r2SCAN+rVV10 gives C3H12N12O2 (space group P-1) a volume of the conventional unit cell of 498.8 Å³ and a number of formula units Z of 2.
DFT (r2SCAN) predicts that Au2 Cd1 Se3 Si1 Te1 (space group Cm) has a unit cell volume of 423.4 Å³ and a number of formula units Z of 2.
DFT (PBEsol) gives As1 B5 P3 Sb1 (space group R3m) a unit cell volume (hexagonal axes) of 394.4 Å³ and a number of formula units Z of 3.
MACE-MPA-0 (machine-learned potential) gives lanthanum scandate (LaScO3) (space group P3m1) a cell volume V (5 atoms) of 71.29 Å³.